DFT results

| Compound | Space group | System | Functional | Result |
|---|---|---|---|---|
| GdPt6Pb | Fm-3m | - | r2SCAN | density 18.40 g/cm³; energy above competing phases 98 meV/atom; cohesive energy 5.65 eV/atom; states at Fermi level 0.42 per eV per atom |
| La2Al2O5(OH) | Fmm2 | no spin | r2SCAN | density 6.27 g/cm³; cohesive energy 6.09 eV/atom; states at Fermi level 0.162 per eV per atom |